Simulation summary

compound & symmetry & case & theory & result & measured \\
\hline
Cs2U3MoO12 & R-3m & - & r²SCAN+U & sizes of spin moments (with spin-orbit coupling, Mo) 1.03 μB; net spin moment (with spin-orbit coupling) 1.96 μB per formula unit & - \\
UCdSr$_{2}$O$_{6}$ & P2$_{1}$/c & - & r2SCAN & highest polar longitudinal frequency 662 cm-1 & - \\
RhNi$_{2}$Cu$_{3}$O$_{6}$ & C2/m & - & r²SCAN+U & magnetisation 0.18 T; spin polarisation at Fermi level 100 % & - \\
CuCdGaS3 & Cc & donors: 5, acceptors: 5, bias: 0.3 & HSE06 with spin-orbit coupling, on the junction's k-mesh & calculated band gap of the junction's crystal, with spin-orbit coupling 1.75 eV & - \\
kyanite (Al2SiO5) & P-1 & -2.4% uniaxial strain along [100], other dimensions held & r²SCAN+D4 & mean electron mass 0.43 electron masses & - \\
ScHfNi2Ga4 & Amm2 & - & r2SCAN & interband ε2 (0.5 eV) 22; interband ε2 (0.75 eV) 21; interband ε2 (1 eV) 25; interband ε2 (1.25 eV) 33; interband ε2 (1.5 eV) 31; interband ε2 (2 eV) 21 & - \\
Zn$_{6}$Pd$_{3}$Sr$_{2}$ & P$\bar{6}$2m & - & r2SCAN & shear modulus 21.1 GPa; Young's modulus 56.8 GPa; Poisson ratio 0.35; density 6.83 g/cm³; hydrostatic bulk modulus 61.8 GPa; universal anisotropy index 0.03 & - \\
Sn$_{2}$Cu$_{2}$Eu & C2/m & - & r2SCAN & field gradient Vzz (Eu) 5.73 ×10²¹ V/m²; field gradient's asymmetry (Eu) 0.87; quadrupole coupling size (Eu) 125 MHz; highest NQR line (Eu) 33.8 MHz; field gradient Vzz (Cu) 1.93 ×10²¹ V/m²; field gradient's asymmetry (Cu) 0.76 & - \\
Ir$_{4}$HfLa$_{2}$Si$_{3}$ & P$\bar{4}$m2 & - & r2SCAN & states at the Fermi level 0.38 per eV per atom & - \\
NiMnSTe & R3m & - & r²SCAN+rVV10 & net moment 0.90 μB per atom & - \\
Ga$_{4}$Ag$_{6}$Mg & P$\bar{6}$m2 & - & r2SCAN & absorption of a small sphere in water (400 to 700 nm) 15 μm²/μm³; absorption of a small sphere in water (700 to 1350 nm) 2.7 μm²/μm³ & - \\
MgO & Fm-3m & on the r2SCAN structure & CAM-B3LYP & calculated band gap 9.93 eV & band gap 7.77 eV \\
CrV$_{5}$ & Cmmm & - & r2SCAN & plasma frequency 6.20 eV; rms Fermi velocity 3.90 ×10⁵ m/s; resistivity times mean free path 5.49 ×10⁻¹⁶ Ω m²; lowest plasma frequency 5.75 eV; highest plasma frequency 6.96 eV; resistivity times mean free path along best axis 4.16 ×10⁻¹⁶ Ω m² & - \\
C12H16F6N2O4V2 & P-1 & - & r²SCAN+rVV10 & bulk over shear modulus 2.95; longitudinal sound speed 4.82 km/s; transverse sound speed 2.33 km/s; mean sound speed 2.62 km/s; Debye temperature 372 K; minimum lattice thermal conductivity 1.2 W/(m K) & - \\
Cd$_{4}$SeSPo$_{2}$ & C2 & - & PBEsol & calculated band gap 0.00 eV & - \\
ZnAgF$_{3}$ & R$\bar{3}$ & neutral Ag vacancy, μ_Ag at the Ag-rich limit & r2SCAN & defect formation energy 1.33 eV & - \\